Q: What does GW (G0W0@r2SCAN) give for γ-SeO2 (space group Pmc21)?
A: The calculated direct band gap is 6.06 eV, the QP weight at the VBM is 0.76, the Z factor at the conduction band edge is 0.81, the calculated fundamental gap including spin–orbit effects is 5.86 eV and the calculated SOC-corrected minimum direct gap is 6.03 eV.

Q: What does HSE06 give for ZrPtSn (space group F-43m)?
A: The calculated direct band gap is 2.16 eV and the calculated fundamental gap including spin–orbit effects is 1.18 eV.

Task: estimate the HSE06 result for potassium zinc iodide (K2ZnI4) (space group P2_1/m, #11).
Answer: calculated direct band gap 4.19 eV

Q: What does HSE06 give for LiNbIrGa (space group F-43m)?
A: The calculated direct band gap is 1.73 eV and the calculated fundamental gap including spin–orbit effects is 1.02 eV.